Calculated properties

Sc3Zr5N8 [R-3m] by r²SCAN → bulk modulus B_0 244 GPa
Mg2Ir4In2B [I4/mmm] by r²SCAN → principal component of the electric field gradient at the magnesium site -1.01 ×10²¹ V/m², asymmetry parameter η of the Mg EFG tensor 0.00, abs(C_Q) for Mg 4.84 MHz, max. NQR freq. (Mg) 1.45 MHz, principal component of the electric field gradient at the indium site -5.45 ×10²¹ V/m², asymmetry parameter η of the In EFG tensor 0.00
orthorhombic K2NpF6 [Immm, orthorhombic] by r²SCAN+U → E_hull 0.0 meV per atom, mass density 4.67 g cm⁻³
monoclinic Nd2TiVO6 [P2/c, monoclinic] by r²SCAN (remark: 4f moments left out) → magnetic moment 0.00 Bohr magnetons per atom
monoclinic La6CO5 [C2/m, monoclinic], (010) slab, 10.9 Å film by HSE06 → work function Φ 2.72 eV
tetragonal Ru2FeSi [P4/mmm, tetragonal] by r²SCAN → NN Ru–Fe separation 2.54 Å, NN Ru–Si separation 2.54 Å
monoclinic Sn4PbCdSe6 [C2/m, monoclinic] by MACE-MPA-0 (machine-learned potential) → average volume per atom 27.4 A^3/atom
rhombohedral ZnFeTi(PO4)3 [R3c, rhombohedral], at 300 K by r²SCAN+U → κ_ph 1.9 W/mK, κ_L (isotopically pure) 1.9 W/mK, phonon thermal conductivity κ_ph in grains of size 100 nm 1.7 W/mK, phonon thermal diffusivity 0.86 mm²/s, C_V 2.26 MJ/(m³ K), heat-capacity-weighted anharmonic linewidth (% of frequency) 4.1